Ti2NbV2B6 (Cmmm); r²SCAN; theoretical band gap 0.00 eV
švenekite (CaH4As2O8); r²SCAN; second-order elastic constant C45 5.4 GPa; second-order elastic constant C46 6.0 GPa; second-order elastic constant C56 -5.3 GPa
Ba2Zn2In (No. 65); r²SCAN; D(EF) 0.62 per eV per atom
Cs2KMn(CN)6 (No. 14); r²SCAN; lattice vibrational free energy at 50 K 86 meV per atom; lattice vibrational free energy at 100 K 81 meV per atom; lattice vibrational free energy at 200 K 63 meV per atom; lattice vibrational free energy at 298 K 37 meV per atom; lattice vibrational free energy at 600 K -79 meV per atom; lattice vibrational free energy at 1000 K -285 meV per atom
CdTa2O6 (C2/m); GGA-PBEsol; lowest zone-center optical phonon frequency (negative if imaginary) 79.29 cm⁻¹; mean electronic dielectric constant ε∞ 4.525; orientationally averaged refractive index in the long-wavelength limit 2.127
BaCaF2 (No. 166); SOGGA (remark: without LO-TO splitting); ω_max(Γ) 310 cm⁻¹
Zr6RuSi2 (P-62m); SCAN; theoretical band gap 0.00 eV
Mg6Cd3In (P21/m); r²SCAN; spin polarization P of the electric current (P < 0 for minority spin) 0.00 %; minimum plasma frequency over all directions 4.72 eV; highest Drude plasma frequency along any direction 5.78 eV; resistivity–mean free path product 15.9 10⁻¹⁶ Ω m²; ρ0λ along the optimal transport axis 13.5 10⁻¹⁶ Ω m²; ρλ along the worst axis 19.3 10⁻¹⁶ Ω m²
Cd5TeS4 (No. 119); r2SCAN's bands fitted to HSE06's (with spin-orbit coupling); energy gap Eg of the band structure used, at the HSE06+SOC level 1.16 eV
KRbSe2O8F2 (No. 1), -3% biaxial strain in the (010) plane; r²SCAN; strain energy 5.076 meV per atom; half-trace of the in-plane stress tensor (compression negative) -1.449 GPa
LaRuFeSi2 (No. 119); MACE-MPA-0 (machine-learned potential); incompressibility 120 GPa
SbSeS5 (No. 1); r2SCAN+rVV10; energy above hull (E_hull) 106 meV per atom; cohesive energy of the solid 2.99 eV per atom; density ρ 3.03 g/cm^3; spin-orbit-corrected formation energy per atom -0.005 eV per atom